| Formula | Symmetry | Method | Result |
|---|---|---|---|
| Rb3BrF2 | Immm | r2SCAN+rVV10 | electron mass parallel to the b-axis 0.42 m0; effective electron mass in the a direction 0.45 m0; electron mass parallel to the c-axis 0.51 m0 |
| monoclinic PbMgSi2O6 | C2/c | r²SCAN | electron effective mass in a direction tilted 8 degrees from the c axis 0.58 m0; electron mass parallel to the b-axis 0.80 m0; me* at 8° from the (100) plane normal 2.3 m0 |
| tetragonal La2Ce2O5Se2 | I4/mmm | r²SCAN | effective mass of electrons in the (001) plane 43 m0 |
| orthorhombic TaAsPCl13 | Cmc21 | r2SCAN+rVV10 | electron mass parallel to the c-axis 7.7 m0 |
| rhombohedral potassium manganese tin oxide K2MnSn3O8 | R3m | r2SCAN+U | effective mass of electrons in the (001) plane 0.35 m0; electron mass parallel to the c-axis 0.61 m0 |
| rhombohedral Rb2Sr(TeO3)2 | R-3m | r²SCAN | effective mass of electrons in the (001) plane 1.3 m0; electron mass parallel to the c-axis 12 m0 |
| monoclinic gallium tantalum oxide GaTaO4 | C2/m | r²SCAN | electron mass 13° off the a-axis 1.2 m0; electron mass parallel to the b-axis 1.3 m0; electron effective mass at 13° from the normal to the ab plane 6.3 m0 |
| monoclinic Zn3O(SO4)2 | P21/m | r²SCAN | electron mass parallel to the b-axis 0.43 m0; electron effective mass at 10° from the normal to the ab plane 0.48 m0; electron mass 10° off the a-axis 0.49 m0 |